First-principles data

At the GGA-PBE level, AlB2N3 [I-4m2, tetragonal] shows an arithmetic mean of the Voigt and Reuss shear moduli of 223.5 GPa, an isotropic Young's modulus in the Voigt–Reuss–Hill (VRH) scheme of 531.3 GPa, a stiffness matrix element C11 of 645.7 GPa, a stiffness matrix element C12 of 33.64 GPa and a stiffness matrix element C13 of 153.9 GPa.
At the PET-OMAD-S (machine-learned potential) level, beryllium (Be) [P6_3/mmc, hexagonal] (at a pressure of 3 GPa) shows an arithmetic mean of the Voigt and Reuss shear moduli of 141.9 GPa, an isotropic Young's modulus in the Voigt–Reuss–Hill (VRH) scheme of 314.1 GPa, a stiffness matrix element C11 of 305.2 GPa, a stiffness matrix element C12 of 51.80 GPa, a stiffness matrix element C13 of 36.94 GPa and a stiffness matrix element C33 of 335.3 GPa. In the lab, Be (P63/mmc) at ambient pressure shows a shear modulus of 138 GPa (polycrystal, structural-grade sheet) and a C13 of 14 GPa (single crystal, 298 K, adiabatic). In the lab, Be (hcp, P63/mmc) at ambient pressure shows a Young's modulus of 300 GPa, a C11 of 292.3 GPa (single crystal) and a C12 of 26.7 GPa (single crystal, 298 K). In the lab, Be (hexagonal, P63/mmc) at ambient pressure shows a C33 of 340.4 GPa (single crystal, 225 K).